First-principles data

When BaZrN2 (P4/nmm) is calculated with strained cells' levels (r2SCAN, without spin-orbit coupling), the holes' deformation potential is 2.1 eV.
We ran strained cells' levels (r2SCAN, without spin-orbit coupling) on cubic BaSnO3 (Pm-3m) and found that its holes' deformation potential is 2.4 eV.
We ran strained cells' levels (r2SCAN, without spin-orbit coupling) on Ga4Se3 (Pnnm) and found that its holes' deformation potential is 3.0 eV.